First-principles data

According to PET-OMAD-S (machine-learned potential), Pb3CaS4 in #221 has a directionally averaged linear coefficient of thermal expansion (CTE) at room temperature of 18.90 ×10⁻⁶ K⁻¹, a mean Gruneisen parameter ⟨γ⟩ (300 K) of 1.941, an isobaric heat capacity C_p at room temperature of 198.48 J/(mol K) and a standard entropy at 298.15 K of 331.44 J/(mol K).